First-principles data

r2SCAN+rVV10 gives a (0001)-oriented ULa₆O₁₂ surface (R-3) a surface energy γ of 0.85 J m⁻².
DFT-r2SCAN gives AuSc₄C₂As (P-6m2) an Im ε_inter at ħω = 0.5 eV of 17, an Im ε_inter at ħω = 0.75 eV of 14, an Im ε_inter at ħω = 1 eV of 12, an Im ε_inter at ħω = 1.25 eV of 8.4, an Im ε_inter at ħω = 1.5 eV of 5.5 and an Im ε_inter at ħω = 2 eV of 22.
r2SCAN + spin-orbit coupling gives C6H9N15O4 (P-1) a spin-orbit-induced spin splitting in the valence band of 0.00 meV, a coefficient α of the SOC-induced valence-band spin splitting of 0.00 eV Å, a spin-orbit-induced spin splitting in the conduction band of 0.00 meV and a spin-splitting strength α in the conduction band of 0.00 eV Å.
DFT-r2SCAN predicts that Ag₃GeO₄ (P-43n) has an occupation n_2p per O atom of 5.0 and a normalized first moment of the occupied O 2p projected density of states about EF of -3.90 eV.
DFT-HSE06 gives SrCu2GeSe4 (Ama2) a calculated bandgap of 1.70 eV.
DFT-r2SCAN predicts that SrV₂O₆ (strontium metavanadate) (Pnma) has a most intense Raman peak of 178 cm^-1, an area percentage of the strongest Raman peak of 15, an absolute Raman scattering efficiency of the strongest line of 500 ×10⁻⁹ per cm per sr, a differential Raman cross section per unit volume summed over all lines of 3300 ×10⁻⁹ per cm per sr and a directionally averaged high-frequency permittivity of 4.33.
DFT-r2SCAN gives ZrSc₂O₅ (Cmcm) an a-axis lattice thermal conductivity at 300 K (r2SCAN, phonon BTE) of 13.66 W/(m K), a lattice thermal cond. κ_latt ∥ b (T = 300 K, r2SCAN, Boltzmann eq.) of 10.30 W/(m K), a κph ∥ c (300 K, BTE, r2SCAN) of 14.49 W/(m K), a thermal-conductivity-weighted median phonon mean free path at 300 K from r2SCAN BTE calculations of 63.1 nm, a Tr(κL)/3 of the isotopically pure material at 300 K (BTE, r2SCAN functional) of 12.89 W/(m K) and a r2SCAN BTE 4ph share of heat-carrying phonon scattering at T = 300 K of 6.5 %.
DFT-r2SCAN predicts that Ca2CuZn (P4/mmm) has a resistivity–mean free path product along the worst axis of 10.5 ×10⁻¹⁶ Ω m².